Computed values

Compound & Case & Functional & Remark & Result \\
\hline
3C-CSi & Sc incorporated on the Si sublattice (Sc$_{\mathrm{Si}}$) & r2SCAN with HSE06 band edges & further charges may be stable & N$_{unpaired}$ (q = 0) 1; N$_{unpaired}$ (q = -1) 0.00 \\
α-O$_{5}$V$_{2}$ & C incorporated on the O sublattice (C$_{\mathrm{O}}$), 2a (0.25, 0.25, 0.01) & r2SCAN+rVV10 with HSE06 band edges & further charges may be stable & N$_{unpaired}$ (q = +4) 0.00; N$_{unpaired}$ (q = +3) 1 \\